When Hf2Rh3 in I4/mmm is calculated with PBEsol, the unit cell volume is 162.0 Å³, the number of atoms in the cell is 10 and the volume per atom is 16.20 Å³.